Simulation summary

La2ScInO (P4/mmm) | r2SCAN | convex hull distance ΔE_hull 63 meV per atom | cohesive energy 4.96 eV/atom | N(E_F) 0.78 per eV per atom | band value of the electronic specific heat coefficient 9.15 mJ/(mol K²) | density 6.33 g cm⁻³